Q: What does GGA-PBE give for ζ-niobium(V) oxide?
A: The unit-cell volume is 348.4 Å³ and the number of atoms in the cell is 28.

Q: What does DFT-LDA give for CdMg2O3 (space group P3m1)?
A: The unit cell volume (Z = 1) is 78.34 Å³.

Task: estimate the r²SCAN+U result for orthorhombic AlIr<sub>5</sub>V<sub>6</sub>O<sub>24</sub> (space group #35).
Answer: cell volume V (72 atoms) 727.9 Å³ and volume per atom 10.11 Å³

Q: What does r2SCAN meta-GGA give for cubic TaMnCo<sub>2</sub> (space group #225)?
A: The cell volume V (Z = 4) is 210.2 Å³.

Q: What does DFT-LDA give for hexagonal potassium antimonide (K<sub>3</sub>Sb) (space group #194)?
A: The cell volume is 316.3 Å³ and the number of formula units Z is 2.

Task: estimate the r2SCAN meta-GGA result for tetragonal BeCaO<sub>2</sub> (space group #122).
Answer: unit cell volume (16 atoms) 162.6 Å³

Q: What does rev-vdW-DF2 give for rhombohedral Rb<sub>2</sub>Sn<sub>2</sub>O<sub>3</sub> (space group #166)?
A: The cell volume (hexagonal axes) is 490.4 Å³ and the number of atoms in the cell is 21.

Task: estimate the r2SCAN meta-GGA result for tetragonal Au<sub>2</sub>TaAl (space group #99).
Answer: unit-cell volume 66.92 Å³, number of atoms in the cell 4 and volume per atom 16.73 Å³

Task: estimate the optB88-vdW result for tetragonal Ba<sub>3</sub>HfSn<sub>2</sub>O<sub>9</sub> (space group #123).
Answer: unit cell volume 221.7 Å³ and number of atoms in the cell 15

Q: What does EAM (force field) give for tetragonal WNi<sub>8</sub> (space group #139)?
A: The conventional cell volume is 202.5 Å³ and the number of formula units Z is 2.

Q: What does r2SCAN meta-GGA give for orthorhombic La<sub>2</sub>FeSi<sub>3</sub> (space group #69)?
A: The unit cell volume (48 atoms) is 1044 Å³.

Task: estimate the SevenNet-l3i5 (machine-learned potential) result for Rb4PdPtSe4 (space group C2/m).
Answer: unit-cell volume 612.4 Å³, number of atoms in the cell 20 and volume per atom 30.62 Å³